rev-vdW-DF2 predicts that Sb2Se3 [P-3m1] has a modulus of rigidity (Hill average) of 15.89 GPa, a polycrystalline Young's modulus (Hill) of 41.23 GPa, an elastic stiffness constant C11 of 76.29 GPa, an elastic stiffness constant C12 of 26.80 GPa, an elastic stiffness constant C13 of 18.66 GPa and an elastic stiffness constant C33 of 41.40 GPa.

PET-OMat-S (machine-learned potential) gives Mg4HfZr3Ni8 [I4/mmm] a modulus of rigidity (Hill average) of 43.72 GPa, a polycrystalline Young's modulus (Hill) of 116.1 GPa, a highest Γ-point phonon frequency of the simulation cell of 293.0 cm⁻¹, a formation energy referenced to the P4/mmm phases of MgZrNi2 and MgHfNi2 of -0.306 meV atom⁻¹, a Poisson's ratio (Hill) of 0.328 and a polycrystalline longitudinal sound velocity of 4.966 km s⁻¹.

MACE-MPA-0 (machine-learned potential) predicts that RuRh2Pd [P4/mmm] has a modulus of rigidity (Hill average) of 128.7 GPa, a polycrystalline Young's modulus (Hill) of 329.0 GPa, an elastic stiffness constant C11 of 469.1 GPa, an elastic stiffness constant C12 of 102.1 GPa, an elastic stiffness constant C13 of 184.2 GPa and an elastic stiffness constant C33 of 351.8 GPa.